First-principles data

We ran r²SCAN on LiInSiTe4 (space group I-4) and found that its unit cell volume (Z = 2) is 456.8 Å³.

When Er2In2S (space group R-3m) is calculated with r²SCAN, the cell volume V (hexagonal axes, 15 atoms) is 402.6 Å³.

We ran PET-OMat-S (machine-learned potential) on CoCu3Ni4 (space group P4/mmm) and found that its cell volume is 88.78 Å³ and its number of formula units Z is 1.

When CsZnBi (space group P4/nmm) is calculated with PET-MAD-S 1.6 (machine-learned potential), the unit cell volume (Z = 2) is 215.1 Å³ and the volume per atom is 35.85 Å³.